Compound & Symmetry & Theory & Result \\
\hline
Ca8Sn2Bi & C2/m, No. 12 & DFT (r2SCAN) & shortest Ca–Bi distance 3.19 Å; shortest Ca–Sn distance 3.20 Å \\
triamminetrichlororhodium(III) & P21/m, No. 11 & r2SCAN+rVV10 & shortest N–H distance 1.02 Å; shortest Rh–N distance 2.05 Å; shortest H–Cl distance 2.32 Å; shortest Rh–Cl distance 2.37 Å \\
Rb3IrF6 & C2/m, No. 12 & DFT (r2SCAN) & shortest Ir–F distance 2.02 Å; shortest Rb–F distance 2.66 Å \\
LiVSi2O6 pyroxene & - & r2SCAN+U & shortest Si–O distance 1.60 Å; shortest V–O distance 1.92 Å; shortest Li–O distance 2.02 Å \\
Mg6Pd2Cu & P-3m1 & DFT (r2SCAN) & shortest Mg–Cu distance 2.56 Å; shortest Mg–Pd distance 2.69 Å \\
K2NpBr2Cl4 & C2/m & r2SCAN+rVV10 & shortest Np–Cl distance 2.60 Å; shortest Np–Br distance 2.76 Å; shortest K–Cl distance 3.22 Å \\
ScCo2Al10 & Cmcm, No. 63 & DFT (r2SCAN) & shortest Co–Al distance 2.47 Å; NN Al–Al separation 2.57 Å; shortest Sc–Al distance 3.02 Å \\
Ca5YAg6 & Cmmm & DFT (r2SCAN) & shortest Y–Ag distance 3.10 Å; shortest Ca–Ag distance 3.13 Å \\
W3Ge & Pm-3n, No. 223 & DFT (r2SCAN) & NN W–W separation 2.48 Å; shortest W–Ge distance 2.77 Å \\
InCr3VTe8 & R3m, No. 160 & r2SCAN+rVV10 & shortest V–Te distance 2.68 Å; shortest Cr–Te distance 2.71 Å; shortest In–Te distance 2.75 Å \\
Sc3SiSe2 & C2/c, No. 15 & DFT (r2SCAN) & shortest Sc–Si distance 2.66 Å; shortest Sc–Se distance 2.73 Å \\
bismuth oxide & R-3c, No. 167 & DFT (r2SCAN) & shortest Bi–O distance 2.24 Å \\